YAlS₃ in Pnma; r²SCAN; averaged Y self-IFC 128 N/m; averaged Al self-IFC 118 N/m; averaged S self-IFC 127 N/m
tetragonal zircon BiVO₄; r²SCAN; averaged Bi self-IFC 132 N/m; averaged V self-IFC 763 N/m; averaged O self-IFC 207 N/m
YbIn₂Se₄ in Cccm; r2SCAN+rVV10; averaged Yb self-IFC 45 N/m; averaged In self-IFC 133 N/m; averaged Se self-IFC 98 N/m
AgCuCrF₆ in C2/c; r2SCAN+U; averaged Ag self-IFC 57 N/m; averaged Cu self-IFC 216 N/m; averaged Cr self-IFC 444 N/m; averaged F self-IFC 123 N/m
BaPdS2 in Cmcm; r2SCAN+rVV10; averaged Ba self-IFC 60 N/m; averaged Pd self-IFC 185 N/m; averaged S self-IFC 111 N/m
CrSO₄·3H₂O in Cc; r2SCAN+U; averaged Cr self-IFC 222 N/m; averaged H self-IFC 254 N/m; averaged S self-IFC 1223 N/m; averaged O self-IFC 447 N/m
CuFeV₄O₁₂ in C2; r2SCAN+U; averaged Cu self-IFC 72 N/m; averaged Fe self-IFC 194 N/m; averaged V self-IFC 712 N/m; averaged O self-IFC 235 N/m
Lu2MnS4 in Fd-3m; r²SCAN; averaged Lu self-IFC 147 N/m; averaged Mn self-IFC 91 N/m; averaged S self-IFC 117 N/m
CH4CsN3 in Pnma; r2SCAN+rVV10; averaged Cs self-IFC 41 N/m; averaged C self-IFC 843 N/m; averaged N self-IFC 641 N/m; averaged H self-IFC 255 N/m
Cu3SbS4 in Pmn21; r²SCAN; averaged Cu self-IFC 64 N/m; averaged Sb self-IFC 206 N/m; averaged S self-IFC 128 N/m
InGa7As8 in F-43m; r²SCAN; averaged In self-IFC 164 N/m; averaged Ga self-IFC 145 N/m; averaged As self-IFC 175 N/m
AlB₁₂C₂ in Cm; r²SCAN; averaged Al self-IFC 275 N/m; averaged B self-IFC 352 N/m; averaged C self-IFC 472 N/m
orthorhombic antiperovskite Sr₃SiO; r2SCAN+rVV10; averaged Sr self-IFC 82 N/m; averaged Si self-IFC 60 N/m; averaged O self-IFC 93 N/m
Dy₃NiAlS₇ in P6₃; r²SCAN; averaged Dy self-IFC 122 N/m; averaged Ni self-IFC 90 N/m; averaged Al self-IFC 225 N/m; averaged S self-IFC 129 N/m
CrTeSe₄ in C2/m; r2SCAN+rVV10; averaged Cr self-IFC 161 N/m; averaged Te self-IFC 146 N/m; averaged Se self-IFC 97 N/m
Y₅AgSe₈ in F-43m; r2SCAN+rVV10; averaged Ag self-IFC 42 N/m; averaged Y self-IFC 127 N/m; averaged Se self-IFC 99 N/m